First-principles data

* Au2CuIn (space group Pmmn): DFT-r2SCAN (remark: metallic, and in good metals electrons carry most of the heat) bulk modulus divided by modulus of rigidity 7.54, longitudinal elastic wave velocity (vl) 3.20 km/s, S-wave velocity VS 1.07 km/s, average acoustic velocity 1.22 km/s, Debye temperature 142 K, amorphous limit of the lattice thermal conductivity 0.45 W/m·K
* Os₄Al₁₃ (space group C2/m): DFT-r2SCAN (remark: metallic, and in good metals electrons carry most of the heat) bulk modulus divided by modulus of rigidity 1.80, longitudinal elastic wave velocity (vl) 6.26 km/s, S-wave velocity VS 3.54 km/s, average acoustic velocity 3.93 km/s, Debye temperature 472 K, amorphous limit of the lattice thermal conductivity 1.2 W/m·K
* Rh₂PdZn₉ (space group P4/mmm): DFT-r2SCAN (remark: metallic, and in good metals electrons carry most of the heat) bulk modulus divided by modulus of rigidity 3.07, longitudinal elastic wave velocity (vl) 4.73 km/s, S-wave velocity VS 2.25 km/s, average acoustic velocity 2.54 km/s, Debye temperature 316 K, amorphous limit of the lattice thermal conductivity 0.90 W/m·K
* Ba₃Co₄Si₁₆ (space group I4/mmm): DFT-r2SCAN (remark: metallic, and in good metals electrons carry most of the heat) bulk modulus divided by modulus of rigidity 4.95, longitudinal elastic wave velocity (vl) 5.28 km/s, S-wave velocity VS 2.11 km/s, average acoustic velocity 2.39 km/s, Debye temperature 275 K, amorphous limit of the lattice thermal conductivity 0.79 W/m·K
* Li₂CeBr₆ (space group P-31m): r2SCAN+rVV10 bulk modulus divided by modulus of rigidity 1.87, longitudinal elastic wave velocity (vl) 2.57 km/s, S-wave velocity VS 1.44 km/s, average acoustic velocity 1.60 km/s, Debye temperature 156 K, amorphous limit of the lattice thermal conductivity 0.33 W/m·K
* Mg2VF6 (space group P42/mnm): r2SCAN+U bulk modulus divided by modulus of rigidity 2.31, longitudinal elastic wave velocity (vl) 6.94 km/s, S-wave velocity VS 3.63 km/s, average acoustic velocity 4.06 km/s, Debye temperature 538 K, amorphous limit of the lattice thermal conductivity 1.6 W/m·K
* BaMg₄Ge₃ (space group P4/mmm): DFT-r2SCAN (remark: metallic, and in good metals electrons carry most of the heat) bulk modulus divided by modulus of rigidity 1.15, longitudinal elastic wave velocity (vl) 5.27 km/s, S-wave velocity VS 3.34 km/s, average acoustic velocity 3.68 km/s, Debye temperature 383 K, amorphous limit of the lattice thermal conductivity 0.81 W/m·K
* Ba₂MnS₃ (space group Pnma): r2SCAN+rVV10 bulk modulus divided by modulus of rigidity 1.75, longitudinal elastic wave velocity (vl) 4.40 km/s, S-wave velocity VS 2.51 km/s, average acoustic velocity 2.79 km/s, Debye temperature 277 K, amorphous limit of the lattice thermal conductivity 0.58 W/m·K
* PtF₅ (space group C2/c): r2SCAN+rVV10 bulk modulus divided by modulus of rigidity 1.66, longitudinal elastic wave velocity (vl) 2.84 km/s, S-wave velocity VS 1.64 km/s, average acoustic velocity 1.82 km/s, Debye temperature 234 K, amorphous limit of the lattice thermal conductivity 0.63 W/m·K
* Mg₆GaGe₂ (space group Immm): DFT-r2SCAN (remark: metallic, and in good metals electrons carry most of the heat) bulk modulus divided by modulus of rigidity 1.33, longitudinal elastic wave velocity (vl) 5.84 km/s, S-wave velocity VS 3.58 km/s, average acoustic velocity 3.96 km/s, Debye temperature 422 K, amorphous limit of the lattice thermal conductivity 0.93 W/m·K
* ScNi₃CuB (space group P6/mmm): DFT-r2SCAN (remark: metallic, and in good metals electrons carry most of the heat) bulk modulus divided by modulus of rigidity 2.28, longitudinal elastic wave velocity (vl) 6.28 km/s, S-wave velocity VS 3.30 km/s, average acoustic velocity 3.70 km/s, Debye temperature 485 K, amorphous limit of the lattice thermal conductivity 1.4 W/m·K
* Tl2PdF6 (space group P-3m1): DFT-r2SCAN bulk modulus divided by modulus of rigidity 2.73, longitudinal elastic wave velocity (vl) 2.58 km/s, S-wave velocity VS 1.28 km/s, average acoustic velocity 1.43 km/s, Debye temperature 170 K, amorphous limit of the lattice thermal conductivity 0.45 W/m·K
* LaCrOS₂ (space group Pnma): DFT-r2SCAN bulk modulus divided by modulus of rigidity 1.86, longitudinal elastic wave velocity (vl) 5.74 km/s, S-wave velocity VS 3.21 km/s, average acoustic velocity 3.58 km/s, Debye temperature 409 K, amorphous limit of the lattice thermal conductivity 1.0 W/m·K
* CaYZnAl (space group F-43m): DFT-r2SCAN (remark: metallic, and in good metals electrons carry most of the heat) bulk modulus divided by modulus of rigidity 1.44, longitudinal elastic wave velocity (vl) 5.10 km/s, S-wave velocity VS 3.06 km/s, average acoustic velocity 3.38 km/s, Debye temperature 349 K, amorphous limit of the lattice thermal conductivity 0.75 W/m·K
* TiPdIn2 (space group P4/mmm): DFT-r2SCAN (remark: metallic, and in good metals electrons carry most of the heat) bulk modulus divided by modulus of rigidity 2.28, longitudinal elastic wave velocity (vl) 4.45 km/s, S-wave velocity VS 2.34 km/s, average acoustic velocity 2.61 km/s, Debye temperature 295 K, amorphous limit of the lattice thermal conductivity 0.73 W/m·K
* K₃SbO₄ (space group P2/c): DFT-r2SCAN bulk modulus divided by modulus of rigidity 2.61, longitudinal elastic wave velocity (vl) 4.66 km/s, S-wave velocity VS 2.35 km/s, average acoustic velocity 2.63 km/s, Debye temperature 310 K, amorphous limit of the lattice thermal conductivity 0.81 W/m·K
* BiCdS₂Br (space group C2/m): DFT-r2SCAN bulk modulus divided by modulus of rigidity 1.90, longitudinal elastic wave velocity (vl) 3.30 km/s, S-wave velocity VS 1.83 km/s, average acoustic velocity 2.04 km/s, Debye temperature 207 K, amorphous limit of the lattice thermal conductivity 0.45 W/m·K
* HgBiSb (space group P2₁/m): r2SCAN+rVV10 (remark: metallic, and in good metals electrons carry most of the heat) bulk modulus divided by modulus of rigidity 2.31, longitudinal elastic wave velocity (vl) 1.75 km/s, S-wave velocity VS 0.92 km/s, average acoustic velocity 1.03 km/s, Debye temperature 94 K, amorphous limit of the lattice thermal conductivity 0.19 W/m·K
* 6H-perovskite Ba₃FeRu₂O₉: r2SCAN+U (remark: metallic, and in good metals electrons carry most of the heat) bulk modulus divided by modulus of rigidity 1.95, longitudinal elastic wave velocity (vl) 5.73 km/s, S-wave velocity VS 3.16 km/s, average acoustic velocity 3.53 km/s, Debye temperature 441 K, amorphous limit of the lattice thermal conductivity 1.2 W/m·K
* Ca2VF8 (space group C2/m): r2SCAN+U bulk modulus divided by modulus of rigidity 2.61, longitudinal elastic wave velocity (vl) 5.90 km/s, S-wave velocity VS 2.97 km/s, average acoustic velocity 3.33 km/s, Debye temperature 421 K, amorphous limit of the lattice thermal conductivity 1.2 W/m·K
* C₄H₁₄CdCl₂N₂O₅S (space group P2₁): r2SCAN+rVV10 bulk modulus divided by modulus of rigidity 2.40, longitudinal elastic wave velocity (vl) 4.33 km/s, S-wave velocity VS 2.24 km/s, average acoustic velocity 2.51 km/s, Debye temperature 349 K, amorphous limit of the lattice thermal conductivity 1.1 W/m·K
* NbTe₂ (space group R3m): r2SCAN+rVV10 (remark: metallic, and in good metals electrons carry most of the heat) bulk modulus divided by modulus of rigidity 1.49, longitudinal elastic wave velocity (vl) 3.06 km/s, S-wave velocity VS 1.82 km/s, average acoustic velocity 2.02 km/s, Debye temperature 199 K, amorphous limit of the lattice thermal conductivity 0.41 W/m·K
* Bi2Ti3(PO4)6 (space group R3): DFT-r2SCAN bulk modulus divided by modulus of rigidity 1.82, longitudinal elastic wave velocity (vl) 5.04 km/s, S-wave velocity VS 2.84 km/s, average acoustic velocity 3.16 km/s, Debye temperature 398 K, amorphous limit of the lattice thermal conductivity 1.1 W/m·K
* PtAg₅Au₄ (space group P4/mmm): DFT-r2SCAN (remark: metallic, and in good metals electrons carry most of the heat) bulk modulus divided by modulus of rigidity 4.27, longitudinal elastic wave velocity (vl) 3.47 km/s, S-wave velocity VS 1.47 km/s, average acoustic velocity 1.66 km/s, Debye temperature 192 K, amorphous limit of the lattice thermal conductivity 0.54 W/m·K
* Sr₂Pd₄Zn₃Ga (space group P-4m2): DFT-r2SCAN (remark: metallic, and in good metals electrons carry most of the heat) bulk modulus divided by modulus of rigidity 3.96, longitudinal elastic wave velocity (vl) 3.90 km/s, S-wave velocity VS 1.70 km/s, average acoustic velocity 1.92 km/s, Debye temperature 211 K, amorphous limit of the lattice thermal conductivity 0.56 W/m·K
* C13H18N2O (space group P21): r2SCAN+rVV10 bulk modulus divided by modulus of rigidity 2.28, longitudinal elastic wave velocity (vl) 3.74 km/s, S-wave velocity VS 1.97 km/s, average acoustic velocity 2.20 km/s, Debye temperature 321 K, amorphous limit of the lattice thermal conductivity 1.0 W/m·K
* Ba₃ZnIn (space group Cmcm): r2SCAN+rVV10 (remark: metallic, and in good metals electrons carry most of the heat) bulk modulus divided by modulus of rigidity 1.52, longitudinal elastic wave velocity (vl) 2.57 km/s, S-wave velocity VS 1.52 km/s, average acoustic velocity 1.69 km/s, Debye temperature 146 K, amorphous limit of the lattice thermal conductivity 0.26 W/m·K
* Rb₂K₂RuO₄ (space group C2/m): DFT-r2SCAN bulk modulus divided by modulus of rigidity 2.85, longitudinal elastic wave velocity (vl) 3.65 km/s, S-wave velocity VS 1.78 km/s, average acoustic velocity 2.00 km/s, Debye temperature 219 K, amorphous limit of the lattice thermal conductivity 0.54 W/m·K
* BaSnAs (space group P4/nmm): r2SCAN+rVV10 (remark: metallic, and in good metals electrons carry most of the heat) bulk modulus divided by modulus of rigidity 3.24, longitudinal elastic wave velocity (vl) 3.09 km/s, S-wave velocity VS 1.44 km/s, average acoustic velocity 1.63 km/s, Debye temperature 150 K, amorphous limit of the lattice thermal conductivity 0.32 W/m·K
* Ba2AgSn6 (space group P-3m1): DFT-r2SCAN (remark: metallic, and in good metals electrons carry most of the heat) bulk modulus divided by modulus of rigidity 2.38, longitudinal elastic wave velocity (vl) 2.99 km/s, S-wave velocity VS 1.55 km/s, average acoustic velocity 1.73 km/s, Debye temperature 167 K, amorphous limit of the lattice thermal conductivity 0.35 W/m·K
* CaSc3In4 (space group R-3m): DFT-r2SCAN (remark: metallic, and in good metals electrons carry most of the heat) bulk modulus divided by modulus of rigidity 2.70, longitudinal elastic wave velocity (vl) 4.03 km/s, S-wave velocity VS 2.01 km/s, average acoustic velocity 2.25 km/s, Debye temperature 234 K, amorphous limit of the lattice thermal conductivity 0.54 W/m·K
* ordered InSb₀.₅As₀.₅ (space group P-4m2): r2SCAN+rVV10 bulk modulus divided by modulus of rigidity 2.10, longitudinal elastic wave velocity (vl) 3.88 km/s, S-wave velocity VS 2.09 km/s, average acoustic velocity 2.34 km/s, Debye temperature 221 K, amorphous limit of the lattice thermal conductivity 0.45 W/m·K